Calculations on Hf₆NiGa₂ (#189) with r²SCAN, intrinsic part, bands filled at 300 K yield a r2SCAN spin Hall conductivity with spin polarization parallel to the spin current of 9 ħ/e S/cm and a spin Hall conductivity (r2SCAN) of -135 ħ/e S/cm.

With r²SCAN+rVV10 with HSE06 band edges, we obtain for PbSe(110) with a Mg₂V₂O₇(001) overlayer a valence-band edge of the film above that of the substrate of -3.62 eV.

Calculations on Pb₈Se₃Te₂S₃ (#10) with PET-MAD-S 1.6 (machine-learned potential) yield a maximum phonon frequency at Γ (simulation cell) of 182.2 cm⁻¹.

With r²SCAN+U, we obtain for Cu3ZnNi4O12 (Im-3) a Ni magnetic moment of 1.00 μ_B and an O magnetic moment of -0.10 μ_B.

Calculations on C₂₈H₂₂Cl₄O₄ (#2) with r²SCAN+rVV10 shifted to the HSE06 gap yield a refractive index n (λ → ∞) of 2.33, a high-frequency dielectric constant ε∞ of 5.45, a birefringence Δn at long wavelengths of 1.063, a birefringence Δn at 589 nm of 1.292 and a photon energy at which the direct absorption coefficient reaches 1 μm⁻¹ of 1.31 eV.

With DFT-HSE06, we obtain for Hf2S3 (R-3) a theoretical bandgap energy of 0.0 eV.

With DFT-r2SCAN, we obtain for rubidium metaphosphate (#14) a heat of formation of -2.4 eV/atom.

Calculations on Ti₅AuGa₂ (#140) with DFT-r2SCAN yield a total magnetic moment per atom of 0.0 μB/atom.

Calculations on P63/mmc MnSb(10-10) on F-43m Li2AgSb(110) with r²SCAN+rVV10 (remark: this method failed a lab check: work of separation) yield an ideal work of separation of 0.75 J/m2.

Calculations on InNiSn (#129) with DFT-PBEsol yield a bulk modulus of 88 GPa.

Calculations on PtCrPaO₆ (#163) with DFT-r2SCAN yield an energy above the convex hull of 149 meV per atom, an E_coh of 5.86 eV/atom, a mass density of 9.06 g cm⁻³ and a formation energy with SOC of -2.260 eV/atom.

Calculations on Fe₂Rh₃ (#139) with DFT-r2SCAN yield a ħω_p of 5.15 eV, a root-mean-square Fermi velocity of 7.11 ×10⁵ m/s, a ρ·λ of 14.9 ×10⁻¹⁶ Ω m², a minimum unscreened plasma frequency of 4.54 eV, a maximum Drude plasma frequency of 5.44 eV and a best-axis ρλ of 12.8 ×10⁻¹⁶ Ω m².

Calculations on Cs₂Re₂S₅ (#167) with r²SCAN+rVV10 yield a Bader partial charge averaged over Cs sites of 0.81 e, a Bader partial charge averaged over Re sites of 0.98 e and a Bader partial charge averaged over S sites of -0.72 e.

Calculations on Sc₄RuCu₃ (#123) with DFT-r2SCAN (remark: metallic, and in good metals electrons carry most of the heat) yield a bulk/shear modulus ratio of 2.25, a longitudinal speed of sound of 5.38 km/s, a transverse sound velocity of 2.84 km/s, a Debye velocity of 3.18 km/s, a T_Debye of 369 K and a theoretical minimum κL of 0.94 W/m-K.

With r²SCAN+U, we obtain for PbCrO₃ (#221) a total magnetic moment per atom of 0.4 μB/atom.

Calculations on ZrGaAl (#187) with DFT-r2SCAN yield a volume per atom of 18 Å³/atom.

With DFT-r2SCAN, we obtain for CrRhAs₂ (#26) an EFG Vzz (Cr) of -1.13 ×10²¹ V/m², a chromium electric field gradient (EFG) asymmetry parameter of 0.10, a Cr quadrupolar coupling constant CQ (absolute value) of 4.10 MHz, a highest NQR transition frequency for Cr of 2.05 MHz, an EFG Vzz (Rh) of -1.41 ×10²¹ V/m² and a rhodium electric field gradient (EFG) asymmetry parameter of 0.29.

Calculations on ZnSiSe₃ (#122) with r²SCAN+rVV10 yield a total magnetic moment per atom of 0.0 μB/atom.

With DFT-r2SCAN, we obtain for a-Fe–Co–Ta–W (36 at.% Fe, 32 at.% Co, 20 at.% Ta and 12 at.% W) (remark: a learned potential made the glass) a constant-volume specific heat (harmonic approximation, 500 K) of 0.250 J g⁻¹ K⁻¹ and a constant-volume specific heat (harmonic approximation, 600 K) of 0.252 J g⁻¹ K⁻¹.

With r²SCAN+rVV10 with HSE06 band edges, we obtain for Ta(100) on top of OsAl₂(001), fit 2 (remark: this method failed a lab check: a barrier's change between two metals on one substrate) a Schottky barrier to the conduction band of 0.582 eV and a Schottky barrier to the valence band of 0.452 eV.

With DFT-PBEsol, we obtain for CuZnSe₂ (#160) a total magnetic moment per atom of 0.0 μB/atom.

Calculations on Zr₃V₂Ge₃ (#193) with r²SCAN with spin-orbit coupling, self-consistent yield a K (self-consistent r2SCAN+SOC) of -0.708 MJ/m³ and an E_MCA per magnetic atom (self-consistent r2SCAN+SOC) of -0.309 meV.

Calculations on GeV₂O₆ (#2) with r²SCAN+U (remark: the magnetic order is undecided) yield a total magnetic moment per atom of 0.2 μB/atom.

Calculations on NaP (P212121) with DFT-r2SCAN yield a theoretical bandgap energy of 1.2 eV.

With DFT-r2SCAN, we obtain for the (10-10) surface of Hf2TlC (P63/mmc) (14.3 Å film) a γ_surf of 2.4 J/m2.

Calculations on Sc₂(SeO₃)₃·3H₂O (#161) with DFT-r2SCAN yield a 3d orbital population per Sc atom (occupied states) of 1.1, a scandium 3d band centre (filled states only, valence band top at zero) of -3.00 eV, a 1s orbital population per H atom (occupied states) of 0.4, a hydrogen 1s band centre (filled states only, valence band top at zero) of -7.14 eV, a 4p orbital population per Se atom (occupied states) of 2.1 and a selenium 4p band centre (filled states only, valence band top at zero) of -4.38 eV.

With r²SCAN+rVV10, we obtain for Ce4GePo3 (I4/mmm) a (ρλ)_max (worst transport axis) of 31.8 ×10⁻¹⁶ Ω m² and a spin polarisation of the current of -12 %.

Calculations on CsRb3HFBr2 (Pm) with DFT-HSE06 yield a theoretical bandgap energy of 4.7 eV.

With HSE06+BSE, we obtain for BaAl₂ZrO₆ (#148) a lowest direct exciton binding energy of 0.812 eV, a lowest dipole-allowed exciton energy of 4.789 eV, an E_onset (α = 10 μm⁻¹) of 4.757 eV, a R at 589 nm of 9.723 % and a n(589 nm) of 1.906.

With DFT-r2SCAN, we obtain for La2InGaO6 (P21/c) a bulk modulus of 169 GPa.

With r²SCAN+U and HSE06, we obtain for K₂Co(H₂P₂O₇)₂·2H₂O (#2) a static dielectric constant κ of 5.

Calculations on aluminium phosphide (#186) with r²SCAN+rVV10 yield a modulus of elasticity in shear of 50 GPa and a Young's modulus of 128 GPa.